Computed values

compound, symmetry, functional, remark, magnetic moment [μB per formula unit]
tetragonal ZrVTe8, P422, DFT-PBEsol, another spin order may be lower, 0.66